At the DFT-r2SCAN level, AlNiGd (P-62m, no. 189) shows a calculated density of 7.35 g/cm^3, a cohesive energy of 4.63 eV atom⁻¹ and an electronic DOS g(EF) of 0.62 per eV per atom.